Computed values

Within SevenNet-0 (machine-learned potential), Rh2Co5RuNi4 (Cm) is found to have a cell volume of 280.7 Å³ and a number of atoms in the cell of 24. Within r2SCAN meta-GGA, Mn2MoAl (P4/mmm) is found to have a cell volume (Z = 1) of 58.32 Å³ and a volume per atom of 14.58 Å³. Within PET-OMat-S (machine-learned potential), Ti3TaSb2P2 (#156) is found to have a cell volume (8 atoms) of 146.6 Å³. AgLaBaS3 (#63) was studied in r2SCAN+rVV10, where its cell volume equals 621.1 Å³ and its number of atoms in the cell equals 24. RhAl (P3m1) was studied in DFT (PBEsol), where its cell volume equals 56.98 Å³, its number of atoms in the cell equals 4 and its volume per atom equals 14.24 Å³. Within DFT (PBEsol), Au2Sc (#139) is found to have a cell volume of 107.0 Å³ and a number of atoms in the cell of 6. Within DFT-LDA, HfSe (#194) is found to have a cell volume (4 atoms) of 72.94 Å³. Within DFT (PBE), NaCl-type HfC is found to have a cell volume (8 atoms) of 101.1 Å³. cubic TaC was studied in PET-OMat-S (machine-learned potential), where its cell volume (Z = 4) equals 89.76 Å³. Within r2SCAN meta-GGA, Sc2SbS (#59) is found to have a cell volume (8 atoms) of 175.3 Å³ and a volume per atom of 21.91 Å³. TlNaCs2F6 (#225) was studied in HSE06 hybrid DFT, where its cell volume (40 atoms) equals 748.5 Å³. Within r2SCAN meta-GGA, SrNF (C2/m) is found to have a cell volume (Z = 4) of 188.5 Å³ and a volume per atom of 15.71 Å³. HgPb2S2Te (#156) was studied in DFT (PBEsol), where its cell volume equals 179.9 Å³, its number of atoms in the cell equals 6 and its volume per atom equals 29.98 Å³. Within PET-OMat-S (machine-learned potential), PtRhRuNb (#47) is found to have a cell volume of 60.44 Å³ and a number of atoms in the cell of 4. InLiOTe (#25) was studied in DFT (PBEsol), where its cell volume equals 85.15 Å³ and its number of formula units Z equals 1. Within DFT (PBEsol), ZrPbGeSiO8 (P2) is found to have a cell volume (12 atoms) of 127.9 Å³.